PBEsol predicts that AlSc4YN6 (P-3m1) has a conventional cell volume of 134.6 Å³, a number of formula units Z of 1 and a volume per atom of 11.22 Å³.
PBE+D3 gives Al2GaP3 (P3m1) a conventional cell volume (Z = 1) of 123.4 Å³ and a volume per atom of 20.57 Å³.
r2SCAN predicts that InZnGeN3 (Pna21) has a conventional cell volume (24 atoms) of 304.1 Å³.
PET-OMat-S (machine-learned potential) predicts that B2 WMo (Pm-3m) has a conventional cell volume (2 atoms) of 31.95 Å³ and a volume per atom of 15.98 Å³.
PET-MAD-S 1.6 (machine-learned potential) predicts that Cs2LiGaH6 (P-3m1) has a conventional cell volume of 163.0 Å³, a number of atoms in the cell of 10 and a volume per atom of 16.30 Å³.
PET-OMat-S (machine-learned potential) gives SiGe3 (Cmcm) a conventional cell volume of 366.1 Å³ and a number of atoms in the cell of 16.
PBE+D3 gives Ga3In2As5 (C2) a conventional cell volume of 517.5 Å³, a number of formula units Z of 2 and a volume per atom of 25.87 Å³.
HSE06 predicts that Al4Co5Ge (P4/mmm) (remark: doubtful) has a conventional cell volume of 115.3 Å³ and a number of atoms in the cell of 10.
revPBE predicts that C14 Mn2Hf (P63/mmc) has a conventional cell volume (Z = 4) of 175.2 Å³ and a volume per atom of 14.60 Å³.
r2SCAN gives Cu4Ti3Nb2 (P-3m1) a conventional cell volume (Z = 1) of 134.4 Å³.
PBE gives In2BAlN4 (Cm) a conventional cell volume of 188.5 Å³, a number of formula units Z of 2 and a volume per atom of 11.78 Å³.
r²SCAN+rVV10 gives Cr5ScTe9 (P6322) a conventional cell volume (Z = 2) of 768.9 Å³.